Calculated properties

1. P₄O₃S₆ (space group No. 11): r²SCAN+rVV10 shifted to the HSE06 gap refractive index at 589 nm (nearly perpendicular to the ab plane) 2.12, refractive index at 589 nm (along b) 2.13, refractive index at 589 nm (at 4° from a) 2.22